At the PBE level, HfWOs (Cmmm) shows a unit cell volume of 609.1 Å³ and a number of atoms in the cell of 36.
At the r²SCAN level, La4RhInGe4 (C2/m) shows a unit cell volume of 994.4 Å³ and a number of formula units Z of 4.
According to PBEsol, Ti3Pd4Si4 (Immm) has a volume of the conventional unit cell of 324.4 Å³ and a number of formula units Z of 2.
According to PET-MAD-S 1.6 (machine-learned potential), AuAlS2 (R3m) has a unit cell volume (hexagonal axes, Z = 3) of 218.8 Å³.